{"compound": "cubic Cr2BeSe4", "space_group": "Fd-3m", "method": "DFT (r2SCAN)", "cell volume V [Å³]": 1072, "number of formula units Z": 8}
{"compound": "ZnGa4SnSi3O15", "space_group": "P21/m", "method": "hybrid DFT (HSE06)", "unit cell volume [Å³]": 595.2, "number of formula units Z": 2}
{"compound": "orthorhombic PtCoSi2", "space_group": "Pmc2_1", "method": "DFT (PBEsol)", "unit-cell volume [Å³]": 104.4, "number of formula units Z": 2}
{"compound": "tetragonal InAlGa2Cu4Pd4Zr4", "space_group": "I-42m", "method": "PET-OMAD-S (machine-learned potential)", "unit cell volume [Å³]": 505.9, "number of formula units Z": 2, "volume per atom [Å³]": 15.81}
{"compound": "tetragonal AlIn3As4", "space_group": "I-42m", "method": "DFT (LDA)", "cell volume V [Å³]": 417.3, "number of formula units Z": 2}
{"compound": "tetragonal Au4Al3Ca", "space_group": "P4/mmm", "method": "HISS+SOC", "unit cell volume (Z = 1) [Å³]": 141.1, "volume per atom [Å³]": 17.64}
{"compound": "tetragonal PdPtMg2", "space_group": "P4/mmm", "method": "PET-OMat-S (machine-learned potential)", "volume of the conventional unit cell (4 atoms) [Å³]": 63.95, "volume per atom [Å³]": 15.99}
{"compound": "triclinic W5Y36SeO72", "space_group": "P-1", "method": "DFT (r2SCAN)", "volume of the conventional unit cell [Å³]": 1533, "number of atoms in the cell": 114, "volume per atom [Å³]": 13.45}
{"compound": "rhombohedral CdO", "space_group": "R3m", "method": "PET-OMat-S (machine-learned potential)", "conventional cell volume (hexagonal axes, 18 atoms) [Å³]": 307.5}
{"compound": "orthorhombic VK3O4", "space_group": "Imm2", "method": "DFT (LDA)", "cell volume V [Å³]": 283.0, "number of formula units Z": 2, "volume per atom [Å³]": 17.69}
{"compound": "orthorhombic InAlCdO4", "space_group": "Imma", "method": "DFT (LDA)", "conventional cell volume (Z = 4) [Å³]": 331.7, "volume per atom [Å³]": 11.85}
{"compound": "rhombohedral YI3", "space_group": "R-3", "method": "r2SCAN+rVV10", "cell volume V (hexagonal axes, 24 atoms) [Å³]": 1018, "volume per atom [Å³]": 42.43}
{"compound": "TaSSe", "space_group": "R3m", "method": "r2SCAN+D3(BJ)", "unit-cell volume (hexagonal axes, Z = 3) [Å³]": 187.0}
{"compound": "triclinic AlGaIn2Sb3P", "space_group": "P1", "method": "DFT (r2SCAN)", "cell volume [Å³]": 235.4, "number of formula units Z": 1, "volume per atom [Å³]": 29.43}
{"compound": "hexagonal Al3Mn6ZrAs3", "space_group": "P-6m2", "method": "PET-OMat-S (machine-learned potential)", "volume of the conventional unit cell [Å³]": 184.9, "number of atoms in the cell": 13}
{"compound": "orthorhombic InAsSe3", "space_group": "Cmc2_1", "method": "HSE06+D3", "volume of the conventional unit cell [Å³]": 466.0, "number of atoms in the cell": 20}
{"compound": "orthorhombic ordered Cs0.25Li0.75Cl", "space_group": "Cmcm", "method": "DFT (r2SCAN)", "unit cell volume (32 atoms) [Å³]": 739.2}
{"compound": "orthorhombic Nb2TaP3", "space_group": "Immm", "method": "DFT (PBE)", "volume of the conventional unit cell (Z = 2) [Å³]": 197.5}
{"compound": "zinc-blende ZnSe", "space_group": "F-43m", "method": "rSCAN", "volume of the unit cell [Å³]": 181.7, "number of atoms in the cell": 8}
{"compound": "MgZn2O3", "space_group": "P3m1", "method": "DFT (PBEsol)", "cell volume [Å³]": 70.84, "number of atoms in the cell": 6, "volume per atom [Å³]": 11.81}
{"compound": "orthorhombic AuAgK", "space_group": "Cmcm", "method": "r2SCAN+rVV10", "volume of the unit cell [Å³]": 301.9, "number of formula units Z": 4}
{"compound": "Mg3Zn3S2TeSe3", "space_group": "Cm", "method": "DFT (PBEsol)", "volume of the unit cell [Å³]": 574.8, "number of atoms in the cell": 24}
{"compound": "orthorhombic Cu3AgO2", "space_group": "Cmce", "method": "DFT (r2SCAN)", "cell volume (24 atoms) [Å³]": 341.0, "volume per atom [Å³]": 14.21}
{"compound": "Ni4BP", "space_group": "P4/mmm", "method": "SevenNet-l3i5 (machine-learned potential)", "cell volume [Å³]": 63.38, "number of formula units Z": 1, "volume per atom [Å³]": 10.56}